WNiBe (Pnma) was studied in PBE, where its total spin moment equals 0.00 μB/formula unit.
Within HSE06, CuGe2P3 (Imm2) is found to have a total spin moment of 0.00 μB per formula unit.
ZrIBr (Pmma) was studied in r2SCAN+D4, where its magnetic moment per formula unit equals 0.00 μB.
Within HSEsol, LiMg15Ge16Sb31S (P1) is found to have a net magnetic moment per formula unit of 0.00 μB.
NaGaBr2Cl2 (Cmcm) was studied in r2SCAN+rVV10, where its net moment equals 0.00 μB per formula unit.
Within r2SCAN, Pt4B3 (C2/c) is found to have a total spin moment of 0.00 μB per formula unit.
Ag2RaGeTe4 (I222) was studied in r2SCAN, where its magnetic moment equals 0.00 μB/formula unit.
MnThN2 (P3121) was studied in r2SCAN, where its net moment equals 0.00 μB per formula unit.
Nb2ReAu2 (I4/mmm) was studied in r2SCAN, where its total magnetic moment per formula unit equals 0.00 μB.
Zr3Co (Pnma) was studied in r2SCAN, where its total magnetic moment equals 0.00 μB/formula unit.
Within r2SCAN, BaMg2In2N4 (C2/m) is found to have a total magnetic moment of 0.00 μB/formula unit.
RbSrBi (P4/nmm) was studied in r2SCAN, where its net magnetic moment per formula unit equals 0.00 μB.